Q: What does r²SCAN+rVV10 give for Cs3RbK4Br8 [R-3m]?
A: The CBM effective mass is 0.39 mₑ.